DFT results

## Zr2SiAsS2 in P-4m2
r2SCAN results
bulk elastic modulus: 126 GPa

## Ti6CP2 in C2/m
r2SCAN results
bulk elastic modulus: 165 GPa